Crystal & Space group & System & Functional & Remark & Result \\
\hline
BCoTm & P4/nmm & (001) surface plane & the study of adsorption in HSE06+D4 (starting from r2SCAN's structures) & - & energy change on hydrogen adsorption using the HSE06 hybrid functional with Grimme's D4 dispersion -0.84 eV; energy change on nitrogen adsorption using the HSE06 hybrid functional with Grimme's D4 dispersion -2.69 eV; E_ads(H) − E_ads(N) (HSE06+D4) 1.85 eV \\
Ag2GeHgS3Te & Cm & (010) surface plane & the study of adsorption in HSE06+D4 (starting from r2SCAN+rVV10's structures) & - & energy change on hydrogen adsorption using the HSE06 hybrid functional with Grimme's D4 dispersion 0.65 eV \\
BeGeP2 & I-42d & (110) surface & the study of adsorption in HSE06+D4 (starting from r2SCAN+rVV10's structures) & - & energy change on hydrogen adsorption using the HSE06 hybrid functional with Grimme's D4 dispersion -0.56 eV \\
HfNTa2 & P4/nmm & (110) surface plane & the study of adsorption in HSE06+D4 (starting from r2SCAN's structures) & - & energy change on hydrogen adsorption using the HSE06 hybrid functional with Grimme's D4 dispersion -1.356 eV \\
BaN2Zr & P4/nmm & (001) surface plane & the study of adsorption in HSE06+D4 (starting from r2SCAN's structures) & at this coverage & energy change on hydrogen adsorption using the HSE06 hybrid functional with Grimme's D4 dispersion -0.15 eV \\
orthorhombic CrGdO3 & - & (100) surface plane & the study of adsorption in HSE06+D4 (starting from r2SCAN's structures) & - & energy change on hydrogen adsorption using the HSE06 hybrid functional with Grimme's D4 dispersion -0.48 eV \\
GeHfSi & Cmcm & (010) surface plane, slab: large & the study of adsorption in HSE06+D4 (starting from r2SCAN's structures) & - & energy change on hydrogen adsorption using the HSE06 hybrid functional with Grimme's D4 dispersion -0.12 eV; adsorption energy E_ads of OH calculated using HSE06 with the D4 dispersion correction -0.19 eV; difference in adsorption energies (H minus OH) at the HSE06-D4 level 0.07 eV \\
Cs2AsTe3 & P21/c & (11-1) surface & the study of adsorption in HSE06+D4 (starting from r2SCAN+rVV10's structures) & - & energy change on hydrogen adsorption using the HSE06 hybrid functional with Grimme's D4 dispersion 0.66 eV \\
Mg3Pd20Si6 & Fm-3m & (111) surface & the study of adsorption in HSE06+D4 (starting from r2SCAN's structures) & - & energy change on hydrogen adsorption using the HSE06 hybrid functional with Grimme's D4 dispersion -0.55 eV \\